Computed values

With rev-vdW-DF2, we obtain for TaFe4Pd [F-43m, No. 216] a conventional cell volume (Z = 4) of 298.9 Å³.

With GGA-PBEsol, we obtain for KTcS4 [I4_1/a, No. 88] a conventional cell volume of 655.7 Å³ and a number of atoms in the cell of 24.